Simulation summary

orthorhombic CoMo3 (space group Immm), uniaxial [001] strain of +1% by HISS => theoretical band gap 0.0 eV
tetragonal FePd2Rh (space group P4/mmm), parallel magnetic moments by LDA (VWN) => theoretical band gap 0.0 eV
triclinic C32H36Al2Cl2CrN2S2 (space group P-1) by DFT-HSE06 => theoretical band gap 3.8 eV
rhombohedral Ga4N4OZn (space group R3m) by DFT-HSE06 => theoretical band gap 2.6 eV
cubic Ba2NpO6Zn (space group Fm-3m) by DFT-HSE06 => theoretical band gap 3.8 eV
monoclinic Cu2Pt8Ti (space group C2/m) by DFT-r2SCAN => theoretical band gap 0.0 eV
γ-MnO2 (space group C2/m) by DFT-HSE06 => theoretical band gap 2.3 eV; vs observed: MnO2 (β, P42/mnm): band gap = 0.26 eV
trigonal Cu2Pt (space group P-3m1), (11-20) face, 4.0 Å slab by DFT-HSE06 => theoretical band gap 0.0 eV
Li4AsH (space group Cmc21) by DFT-HSE06 => theoretical band gap 2.3 eV
orthorhombic Y2Mo3O12 (space group Pbcn) by DFT-HSE06 => theoretical band gap 5.5 eV; vs observed: Y2Mo3O12 (phase not stated): optical gap = 4.1 eV (undoped, sol-gel sample, absorbs water, optical absorption)
orthorhombic AgGaSeTe (space group I212121) by DFT-PBEsol => theoretical band gap 0.2 eV
tetragonal Al3CoPt2 (space group P4/mmm), uniaxial [110] strain of -0.75% by r2SCAN+SOC => theoretical band gap 0.0 eV